DFT results

[r2SCAN+U+rVV10] Ni3SnO5 (space group P21/c): maximum on-site magnetic moment = 1.66 μ_B, magnetisation μ0M = 0.00 T, energy gain of the FM state over the most stable alternative spin configuration = -94 meV per magnetic atom